1. CrFe14Ga [#65]: r2SCAN meta-GGA average QTAIM charge of Cr 0.48 e, average QTAIM charge of Fe -0.02 e, average QTAIM charge of Ga -0.17 e